Calculated properties

When V2CoPt [P4/mmm] is calculated with r2SCAN meta-GGA, the volume dependence of the magnetic moment, ∂ln m/∂ln V is 3.30 and the bulk modulus is 228 GPa.
When Pb3SnSe3Te [R3m] (-1% biaxial strain in the (0001) plane) is calculated with DFT-LDA, the calculated minimum vertical band gap is 0.270 eV.
We ran HSEsol on Ti2WNi [P4/mmm] and found that its lowest zone-center optical phonon frequency (negative if imaginary) is 150.7 cm⁻¹.
We ran r2SCAN meta-GGA on Ru5Pt2Si2Ge2 [P3m1] (at 10 GPa) and found that its density of states within about 0.4 eV of the Fermi energy is 0.688 states/eV per atom.
We ran r2SCAN meta-GGA on CaReN3 [C2/c] and found that its ΔE_f is -0.70 eV atom⁻¹.
When Nb2Mn3Ge [P63/mmc] (double counting: fixed, bands: r2scan, kelvin: 600) is calculated with r2SCAN+DMFT at 600 K with a fixed double counting, the percentage of magnetic-ion-derived states at the poorer edge of the DMFT gap E_g, reported as 0 if E_g is zero or set by a wide band is 0.00 %.
When YCo2B2 [I4/mmm] is calculated with r2SCAN+rVV10, the calculated band gap is 0.00 eV.
When ZrTaNb2Ge2 [P4mm] is calculated with GGA-PBEsol, the V/N is 17.4 Å³ per atom.
We ran r2SCAN + SOC on CrFe2PtN [P4/mmm] and found that its m_orb(Cr) for M ∥ c is 0.027 Bohr magnetons and its m_orb(Pt) for M ∥ c is 0.069 Bohr magnetons.
When P-3m1 PtSe2(0001) on R-3c Ga2O3(0001) is calculated with r2SCAN+rVV10 with HSE06 band edges (remark: this method failed a lab check: a barrier's change between two metals on one substrate), the Schottky barrier height for electrons is 2.39 eV and the Schottky barrier height for holes is 2.24 eV.
We ran optB88-vdW on Au at the Hg position (Au_Hg) (site 2 of 4) in ordered Hg0.875Zn0.125Te [Amm2] (1 out of 14) and found that its calculated HOMO-LUMO gap is 0.000 eV.
We ran r2SCAN+rVV10 with HSE06 band edges on B at the S position (B_S) in 2H-WS2 [P63/mmc] (growth conditions giving the lowest defect formation energy) and found that its defect formation energy at mid-gap is 2.75 eV.